DFT results

Task: estimate the DFT-r2SCAN result for Sc$_2$Cu in Pnma, No. 62 (remark: metallic, and in good metals electrons carry most of the heat).
Answer: bulk-to-shear modulus ratio 2.42, longitudinal speed of sound 5.27 km s⁻¹, transverse sound velocity 2.72 km s⁻¹, Debye velocity 3.04 km s⁻¹, θ$_D$ 336 K and minimal lattice thermal conductivity (k$_{min}$) 0.82 W/(m·K)

Q: What does DFT-r2SCAN give for Ti$_3$Rh$_5$ in Pbam, No. 55 (remark: metallic, and in good metals electrons carry most of the heat)?
A: The bulk-to-shear modulus ratio is 2.96, the longitudinal speed of sound is 5.85 km s⁻¹, the transverse sound velocity is 2.82 km s⁻¹, the Debye velocity is 3.17 km s⁻¹, the θ$_D$ is 389 K and the minimal lattice thermal conductivity (k$_{min}$) is 1.1 W/(m·K).